Calculated properties

TiRhGa (P-62m)
functional: DFT (r2SCAN)
magnetic moment per atom: 0.0 μB per atom

Li2MnCl4 (I-42m, No. 121), spins parallel
functional: DFT (r2SCAN)
magnetic moment per atom: 0.7 μB per atom

V6CrGa (Amm2, No. 38)
functional: DFT (r2SCAN)
magnetic moment per atom: 0.0 μB per atom

Re2O3Cl7 (P21/c)
functional: r2SCAN+rVV10
magnetic moment per atom: 0.0 μB per atom

AlZr3N5 (Pnma, No. 62)
functional: DFT (r2SCAN)
magnetic moment per atom: 0.0 μB per atom

Lu2Y2C3 (I213, No. 199)
functional: DFT (r2SCAN)
magnetic moment per atom: 0.0 μB per atom

URh2Ge2 (I4/mmm, No. 139)
functional: DFT (r2SCAN)
magnetic moment per atom: 0.0 μB per atom

ordered Hf0.5Ti0.5Br3 (Fm-3m, No. 225)
functional: PBEsol+SOC
remark: not the ground state
magnetic moment per atom: 0.2 μB per atom

rock-salt VN (Fm-3m, No. 225)
functional: DFT (r2SCAN)
magnetic moment per atom: 0.0 μB per atom

ZrTiSi, (001)-oriented slab, about 7 Å thick (on the ordered crystal's own axes), with V for the outermost Zr
functional: PBEsol+SOC
magnetic moment per atom: 0.1 μB per atom

Ni2CrV3(PO4)6 (P1, No. 1)
functional: r2SCAN+U
magnetic moment per atom: 0.3 μB per atom

OsIr2ZnGa2Ge2 (Pnn2, No. 34)
functional: DFT (r2SCAN)
magnetic moment per atom: 0.0 μB per atom